{"compound": "PuCeSr2O6", "space_group": "P21/c, No. 14", "method": "r2SCAN+U", "cell volume (Z = 2) [Å³]": 317.0, "volume per atom [Å³]": 15.85}
{"compound": "SrCaMgPAs", "space_group": "Cmc21", "method": "LDA", "unit-cell volume [Å³]": 488.1, "number of atoms in the cell": 20}
{"compound": "SrMgCd2", "space_group": "Fm-3m", "method": "r²SCAN", "unit cell volume (Z = 4) [Å³]": 423.4}
{"compound": "Ta3NaS6", "space_group": "R32, No. 155", "method": "r2SCAN+rVV10", "cell volume (hexagonal axes, 30 atoms) [Å³]": 630.6}
{"compound": "Gd2Tl3K5O10", "space_group": "R-3m, No. 166", "method": "r²SCAN", "conventional cell volume (hexagonal axes, 60 atoms) [Å³]": 965.4}
{"compound": "vacancy-ordered double perovskite ZrCs2I6", "method": "r²SCAN", "cell volume (Z = 4) [Å³]": 1654}
{"compound": "MnFe3", "space_group": "Cmmm", "method": "MEAM (force field)", "volume of the unit cell [Å³]": 95.37, "number of atoms in the cell": 8}
{"compound": "Cu2TiCl6", "space_group": "P-3", "method": "r²SCAN", "unit-cell volume (9 atoms) [Å³]": 204.6}